Calculated properties

When thallium bismuth disulfide (space group R-3m) is calculated with GGA-PBE, the volume of the unit cell (hexagonal axes, Z = 3) is 332.9 Å³.
We ran r²SCAN on Mg3GaN3 (space group R3m) and found that its unit cell volume (hexagonal axes) is 254.3 Å³, its number of formula units Z is 3 and its volume per atom is 12.11 Å³.